DFT results

r²SCAN+rVV10 with HSE06 band edges gives tetragonal BaTiO$_{3}$ (110)/cubic Ge (110), coincidence cell 3 a VBM of the film relative to the substrate of -3.67 eV and a CBM of the film relative to the substrate of -1.06 eV. Measurements on the interface of Ge with BaTiO3 find a conduction band offset of 0.1 eV (in size, approximate; epitaxial a-axis film on Ge with half-monolayer Sr template).
r²SCAN+rVV10 with HSE06 band edges predicts that tetragonal CuBSe$_{2}$ (101)/orthorhombic CdP$_{2}$ (100) has a VBM of the film relative to the substrate of 0.35 eV and a CBM of the film relative to the substrate of 0.58 eV.
hybrid DFT (HSE06) predicts that chalcopyrite MgGeAs$_{2}$ (110)/tetragonal CdSiAs$_{2}$ (110), coincidence cell 2 (remark: this method missed its lab check) has a VBM of the film relative to the substrate of -0.05 eV and a CBM of the film relative to the substrate of 0.02 eV.
r²SCAN+rVV10 with HSE06 band edges predicts that P42/mnm MgF2(100) on I41/amd CaCrO4(100) has a VBM of the film relative to the substrate of -2.58 eV and a CBM of the film relative to the substrate of 3.49 eV.
r²SCAN+rVV10 with HSE06 band edges predicts that cubic InAs (110)/zircon-type HfSiO$_{4}$ (100) has a VBM of the film relative to the substrate of 3.94 eV and a CBM of the film relative to the substrate of -3.06 eV.
r²SCAN+rVV10 with HSE06 band edges predicts that monoclinic HfSe$_{3}$ (001)/cubic SiC$_{2}$N$_{4}$ (110) has a VBM of the film relative to the substrate of 1.92 eV and a CBM of the film relative to the substrate of -2.81 eV.
r²SCAN+rVV10 with HSE06 band edges predicts that t-HfO$_{2}$ (001)/B1 KF (100) has a VBM of the film relative to the substrate of 1.81 eV and a CBM of the film relative to the substrate of -0.28 eV.
r²SCAN+rVV10 with HSE06 band edges gives trigonal BaMg$_{2}$Bi$_{2}$ (10-11)/tetragonal PtS (110) a VBM of the film relative to the substrate of 1.15 eV.
r²SCAN+rVV10 with HSE06 band edges gives F-43m GaN(110) on Cmce P(010) a VBM of the film relative to the substrate of -3.28 eV and a CBM of the film relative to the substrate of -0.66 eV.
r²SCAN+rVV10 with HSE06 band edges predicts that orthorhombic Sr$_{2}$PdO$_{3}$ (001)/t-ZrO$_{2}$ (100) has a VBM of the film relative to the substrate of 0.95 eV and a CBM of the film relative to the substrate of -2.72 eV.
r²SCAN+rVV10 with HSE06 band edges predicts that the cubic aluminum arsenide (111)B/orthorhombic Ag₂BaSnSe₄(010) heterointerface, fit 2 has a VBM of the film relative to the substrate of -1.38 eV and a CBM of the film relative to the substrate of -0.276 eV.
r²SCAN+rVV10 with HSE06 band edges predicts that F-43m InP(110) on I-42d ZnSnP2(110) (remark: not checked against measurements) has a VBM of the film relative to the substrate of -0.01 eV and a CBM of the film relative to the substrate of -0.34 eV.
r²SCAN+rVV10 with HSE06 band edges predicts that orthorhombic perovskite YScO$_{3}$ (110)/rhombohedral Ga$_{2}$O$_{3}$ (01-12) has a VBM of the film relative to the substrate of 0.98 eV and a CBM of the film relative to the substrate of 2.65 eV.
r²SCAN+rVV10 with HSE06 band edges gives rhombohedral Cs$_{2}$O (10-14)/orthorhombic Sr$_{3}$Sn$_{2}$O$_{7}$ (100) a VBM of the film relative to the substrate of 1.42 eV and a CBM of the film relative to the substrate of -0.44 eV.
r²SCAN+rVV10 with HSE06 band edges predicts that rhombohedral MoS$_{2}$ (0001)/orthorhombic Zn$_{2}$SnO$_{4}$ (101) [spinel (111)] has a VBM of the film relative to the substrate of 0.245 eV and a CBM of the film relative to the substrate of -1.16 eV.
hybrid DFT (HSE06) gives F-43m AlAs(110) on I-42d ZnSiAs2(110), fit 2 (remark: not checked against measurements) a VBM of the film relative to the substrate of -0.35 eV and a CBM of the film relative to the substrate of -0.07 eV.
r²SCAN+rVV10 with HSE06 band edges predicts that rutile-type CoF$_{2}$ (100)/rhombohedral KNdTe$_{2}$ (10-14) (remark: 4f levels left out) has a VBM of the film relative to the substrate of -2.26 eV and a CBM of the film relative to the substrate of 1.12 eV.
r²SCAN+rVV10 with HSE06 band edges predicts that trigonal CaO$_{2}$H$_{2}$ (0001)/cubic CdTe (111)A, coincidence cell 2 has a VBM of the film relative to the substrate of -2.37 eV and a CBM of the film relative to the substrate of 2.48 eV.
r²SCAN+rVV10 with HSE06 band edges gives SiO$_{2}$ (001) (P4$_{1}$2$_{1}$2)/tetragonal SnO$_{2}$ (100) a VBM of the film relative to the substrate of 0.03 eV and a CBM of the film relative to the substrate of 4.74 eV.
r²SCAN+rVV10 with HSE06 band edges gives P42/nmc ZrO2(001) on P-4m2 Si3Ge(110) [diamond structure (100)] a VBM of the film relative to the substrate of -4.52 eV and a CBM of the film relative to the substrate of 0.349 eV. In experiments on the interface of Si0.75Ge0.25 with ZrO2, the valence band offset is 3.13 eV (in size, XPS) and the conduction band offset is 1.76 eV (in size, XPS).
r²SCAN+rVV10 with HSE06 band edges gives orthorhombic Ag$_{2}$SiO$_{3}$ (010)/rutile-type CoF$_{2}$ (100) a VBM of the film relative to the substrate of 0.794 eV and a CBM of the film relative to the substrate of -2.15 eV.
r²SCAN+rVV10 with HSE06 band edges predicts that chalcopyrite CuAlTe$_{2}$ (110)/cubic ZnTe (110) has a VBM of the film relative to the substrate of 0.166 eV and a CBM of the film relative to the substrate of 0.243 eV.
r²SCAN+rVV10 with HSE06 band edges predicts that P2/c InNbO4(110) on C2221 BaNb2O6(010), fit 2 has a VBM of the film relative to the substrate of -0.906 eV and a CBM of the film relative to the substrate of -0.379 eV.
r²SCAN+rVV10 with HSE06 band edges predicts that cubic RbCl (100)/orthorhombic Pb$_{3}$O$_{4}$ (100) has a VBM of the film relative to the substrate of -1.13 eV and a CBM of the film relative to the substrate of 3.42 eV.